DFT results

[G0W0+BSE] RbPtO₆I (P312, #149): lowest bright exciton energy = 3.346 eV
[HSE06+BSE] PtS₂O₈ (C2/m, #12): lowest bright exciton energy = 2.658 eV, strong-absorption edge at α = 10 × 10⁴ cm⁻¹ = 2.881 eV